First-principles data

[LDA] tetragonal Ni₂ZrSi₂ [I4/mmm]: repulsion by spin fluctuations μₛ = 0.13